Calculated properties

formula; space group; theory; result
Ag4 Sc1 Sr2 Y1 Zn4; C2/m; PBEsol; unit cell volume (24 atoms) 528.9 Å³
YNbO4; Cmmm; MACE-MPA-0 (machine-learned potential); unit cell volume (12 atoms) 165.2 Å³
Co1 Ni6 Pd1; P-6m2; r2SCAN; "unit cell volume 89.71 Å³; number of formula units Z 1; volume per atom 11.21 Å³"
Y2MgCd2; I4/mmm; PBE; unit cell volume (Z = 2) 256.3 Å³
LaAlSi; I41md; r2SCAN+rVV10; "unit cell volume 273.6 Å³; number of atoms in the cell 12"
Ag1 Al4 Ni3; P-4m2; r2SCAN; "unit cell volume 105.7 Å³; number of atoms in the cell 8"
BiSb3Te6; Cm; r2SCAN+D3(BJ); "unit cell volume 673.9 Å³; number of atoms in the cell 20"
Ga5 N6 Sc1; Cm; PBEsol; "unit cell volume 283.9 Å³; number of formula units Z 2; volume per atom 11.83 Å³"
Al3 Co2 Cu1; I4/mmm; PET-OMat-S (machine-learned potential); unit cell volume (Z = 4) 291.2 Å³
Mn4FePtNi4; P4/m; LDA; "unit cell volume 116.2 Å³; number of formula units Z 1"
Si1 Sn1 Zn5; P4/mmm; r2SCAN; unit cell volume (7 atoms) 121.6 Å³
Pb2Zn3SeTe4; I4mm; r2SCAN; "unit cell volume 563.9 Å³; number of formula units Z 2; volume per atom 28.20 Å³"
Au1 Ca2 N1; Cmcm; PBE; unit cell volume (16 atoms) 321.8 Å³
As2 Ga1 In3 N2; Pm; PBE; "unit cell volume (8 atoms) 162.0 Å³; volume per atom 20.25 Å³"
Mo3 N4 V1; P-6m2; r2SCAN; unit cell volume (8 atoms) 77.52 Å³
Mg1 Se5 Zn4; I-4; r2SCAN; unit cell volume (20 atoms) 468.0 Å³
Co1 Ge1 Te1; Pbca; MACE-MPA-0 (machine-learned potential); "unit cell volume 433.8 Å³; number of atoms in the cell 24; volume per atom 18.08 Å³"
Ni1 Pt3 Si4; Pm; PBEsol; "unit cell volume 113.2 Å³; number of formula units Z 1"
wurtzite zinc selenide; P63mc; RPBE+U; unit cell volume (Z = 2) 95.31 Å³
O6 Ti3 V1; R3; PBEsol; "unit cell volume (hexagonal axes) 302.3 Å³; number of formula units Z 3; volume per atom 10.08 Å³"
Mg1 Sb4 Se7; C2/m; r2SCAN+rVV10; "unit cell volume (Z = 2) 645.1 Å³; volume per atom 26.88 Å³"
CsFeO2; Pna21; r2SCAN+U; "unit cell volume 953.3 Å³; number of formula units Z 12"
As4 Ga1 In4 P1; I4mm; PBE; unit cell volume (20 atoms) 449.6 Å³
F5 K1 Na1 Nb1 O1; P4/nmm; PBEsol; "unit cell volume 301.1 Å³; number of atoms in the cell 18"
Mo1 Nb2 Se8 Ta1; Pmm2; rev-vdW-DF2; "unit cell volume 260.0 Å³; number of formula units Z 1"
manganese phosphorus triselenide; R-3; PBE; "unit cell volume (hexagonal axes, Z = 6) 813.0 Å³; volume per atom 27.10 Å³"
Ru5 Ta1; Cmmm; HSE12s; "unit cell volume 167.0 Å³; number of formula units Z 2"
gray As; R-3m; PW91; "unit cell volume (hexagonal axes) 135.3 Å³; number of atoms in the cell 6; volume per atom 22.54 Å³"
Al1 N2 Sb1; R-3m; BLYP; "unit cell volume (hexagonal axes, 12 atoms) 154.0 Å³; volume per atom 12.83 Å³"
HfMgTi2Bi2; I4mm; PBEsol; "unit cell volume 263.0 Å³; number of atoms in the cell 12; volume per atom 21.92 Å³"
Co3 Ni1 Si8; R-3m; PBE; "unit cell volume (hexagonal axes) 464.4 Å³; number of atoms in the cell 36"
Cu1 Na1 Te2; P21/c; r2SCAN+rVV10; "unit cell volume (Z = 4) 419.5 Å³; volume per atom 26.22 Å³"